rocksalt LaAs in Fm3̄m / PBEsol, quasi-harmonic to first order, at constant pressure / isobaric heat capacity C_p at 300 K (PBEsol) 49.2 J/(mol K)